Computed values

* Os5AlSi4 (space group P4/mmm): r2SCAN meta-GGA E_form -0.40 eV atom⁻¹
* Ba3Au4 (space group Cmcm): r2SCAN meta-GGA 5p-projected electron count per Ba site in the occupied bands 6.0, occupied Ba 5p band center relative to the Fermi level -14.19 eV, 5d-projected electron count per Au site in the occupied bands 9.8, occupied Au 5d band center relative to the Fermi level -4.49 eV